First-principles data

At the r2SCAN with spin–orbit coupling level, conduction-band electrons in BeLiBO<sub>3</sub> (P-1, triclinic) shows a maximum PF/τ at 600 K with a Seebeck coefficient of at least 100 μV/K in magnitude of 9.7 ×10¹⁰ W/(m K² s).
At the HSE06 with spin–orbit coupling level, hole carriers in AlLa<sub>3</sub>S<sub>6</sub> (Cmc2<sub>1</sub>, orthorhombic) shows a maximum PF/τ at 300 K of 8.4 ×10¹⁰ W/(m K² s), a maximum PF/τ at 600 K of 15 ×10¹⁰ W/(m K² s) and a maximum PF/τ at 900 K of 20 ×10¹⁰ W/(m K² s).